DFT results

Compound; Symmetry; Theory; Shifted branch-point energy relative to the conduction band minimum [eV]
MgIn2GeN4; I-42m; derived from HSE06 and from an estimate of the branch point (r2SCAN); 0.11